Computed values

ZrRh3(111)/BaGeO3(001); r2SCAN+rVV10; shortest distance across 2.13 Å; interface dipole 2.91 eV
Nb3B4(001)/YF3(010); r2SCAN+rVV10; shortest distance across 2.17 Å; interface dipole 0.79 eV